{"formula": "AgBr", "sg": "P4/nmm", "xc": "HSE06+D3", "cell volume V (Z = 2) [Å³]": 93.68, "volume per atom [Å³]": 23.42}
{"formula": "Rb3YCl6", "sg": "P21/c, monoclinic", "xc": "r2SCAN+rVV10", "volume of the conventional unit cell (Z = 2) [Å³]": 661.0}